Sr2CaAg3 in P-3m1 / DFT-r2SCAN / unit cell volume: 338.0 Å³ / number of formula units Z: 2 / volume per atom: 28.17 Å³
Mg3Pd6Ag2Au in C2/m / EAM (force field) (remark: doubtful: it relaxed to a cell whose proportions differ from the given one's by over 8%) / unit cell volume (24 atoms): 399.6 Å³
orthorhombic intermetallic ScZrMn$_{3}$Co in Cmc2$_{1}$ / DFT-r2SCAN / unit cell volume: 372.2 Å³ / number of atoms in the cell: 24 / volume per atom: 15.51 Å³
trigonal lanthanum gallium selenide La$_{3}$Ga$_{2}$Se$_{7}$ in P3 / r2SCAN+rVV10 / unit cell volume (Z = 2): 628.1 Å³
orthorhombic copper gallium antimonide Cu$_{6}$GaSb in Pmm2 / AM05 / unit cell volume (Z = 1): 105.4 Å³ / volume per atom: 13.17 Å³
strontium cobalt tungstate in I4/m, No. 87 / MACE-MPA-0 (machine-learned potential) (remark: not the ground state) / unit cell volume (Z = 2): 261.7 Å³
LiHS in Pmc21 / WC / unit cell volume (12 atoms): 183.5 Å³
hexagonal lithium europium arsenide LiEuAs in P$\bar{6}$m2 / r2SCAN+rVV10 / unit cell volume (9 atoms): 197.5 Å³
monoclinic BaSrCaLaTe$_{4}$ in P2/m / DFT-PBEsol / unit cell volume (8 atoms): 278.9 Å³
orthorhombic yttrium titanium chromium oxide Y$_{2}$TiCrO$_{7}$ in Cmc2$_{1}$ / PBE+U / unit cell volume (Z = 4): 524.5 Å³
orthorhombic hafnium boride Hf$_{2}$B$_{3}$ in Cmcm / PET-MAD-S 1.6 (machine-learned potential) / unit cell volume (Z = 4): 220.0 Å³
orthorhombic intermetallic Sr$_{6}$ZnAl in Cmmm / DFT-PBEsol / unit cell volume (16 atoms): 640.1 Å³